Computed values

Formula & Symmetry & Functional & Ratio of the lowest phonon gap's upper edge to its lower by r2SCAN (1 if there is no gap) & Zero-point energy by r2SCAN [meV per atom] & Vibrational entropy at 298 K by r2SCAN [J/(mol K)] \\
\hline
orthorhombic CsCdP & Cmcm & r2SCAN, harmonic & 1.95 & 21.9 & 146.4 \\